Simulation summary

compound	symmetry	functional	conventional cell volume (10 atoms) [Å³]
EuCoGe3	I4mm	PBE	184.9